Task: estimate the DFT-r2SCAN result for the (210) surface of Ba2InSbO6 [Fm-3m].
Answer: surface energy 1.33 J/m²